compound  space group  system  functional  remark  result
BaFe2F8  C2  -  r2SCAN+U and HSE06  -  electronic permittivity 2.46; ionic permittivity 6.55; refractive index 1.57; birefringence 0.030; reflectance below the gap 0.049; electronic polarisability 12.0 Å³ per formula unit
La6CoBi2  Amm2  -  r2SCAN+rVV10  -  net moment 0.14 μB per atom
Cs3NaMoWO8  P3m1  -  HSE  -  theoretical smallest direct gap 6.397 eV
TlAlPAs  R3m  -  r²SCAN  -  density 5.575 g/cm³; mean distance to the nearest neighbour 2.483 Å; lattice constant a 4.140 Å; lattice constant c 40.60 Å; mean distance from the Tl site to its 4 nearest neighbours 2.592 Å
YAgSe2  P-421m  conduction-band electrons  HSE06 + SOC  -  highest power factor over relaxation time (300 K) 9.9 ×10¹⁰ W/(m K² s); highest power factor over relaxation time (600 K) 36 ×10¹⁰ W/(m K² s); highest power factor over relaxation time (900 K) 66 ×10¹⁰ W/(m K² s)
BaLuAgSe3  Cmcm  -  r2SCAN+rVV10  -  energy above hull 0.0 meV/atom; cohesive energy 4.77 eV/atom; density 6.99 g/cm³
Sc2Se2Te  Immm  -  HSE  -  theoretical band gap 1.47 eV
ScAsO4  Cmmm  -  mBJ  -  theoretical smallest direct gap 2.681 eV
Sr2Ca2Bi2Se  I4/mmm  at a pressure of 1 GPa  ωB97X  -  theoretical smallest direct gap 4.410 eV; median energy of the optical transitions 6.986 eV
ScPd4Pt  Cmmm  -  r²SCAN  -  shear modulus 60.7 GPa; Young's modulus 164 GPa; Poisson ratio 0.35; density 11.9 g/cm³; hydrostatic bulk modulus 178 GPa; universal anisotropy index 1.4
Sr2NiCu  R3m  (11-20) surface, 6.2 Å film  r²SCAN  -  density of states within about 0.2 eV of the Fermi level 0.812 states/eV per atom
amorphous Si4O5N2  -  interstitial Ag, mean over sites  HSE  this method missed its lab check in oxides; a learned potential made the glass; HSE06 spreads holes too much in silica  vertical level above valence band (charge +1 to 0) 4.58 eV; vertical level below conduction band (charge +1 to 0) 0.87 eV; vertical level above valence band (charge 0 to +1) 2.10 eV; vertical level below conduction band (charge 0 to +1) 3.36 eV; vertical level above valence band (charge 0 to -1) 5.28 eV; vertical level below conduction band (charge 0 to -1) 0.17 eV
GdInI6  C2  -  r2SCAN+rVV10  -  site moments (Gd) 7.01 μB
TaW3  Cmcm  -  r²SCAN  -  rms displacement along one axis at 0 K (Ta) 0.025 Å; rms displacement along one axis at 0 K (W) 0.025 Å
C12H8I4N2O2Ru  P-1  -  r2SCAN+rVV10  -  mean Bader basin volume (N) 12.0 Å³; mean Bader basin volume (H) 6.6 Å³; mean Bader basin volume (Ru) 13.8 Å³; mean Bader basin volume (C) 10.4 Å³; mean Bader basin volume (O) 21.0 Å³; mean Bader basin volume (I) 47.4 Å³
Pt9Ga3B4  P-62c  -  r²SCAN  -  bulk modulus 208 GPa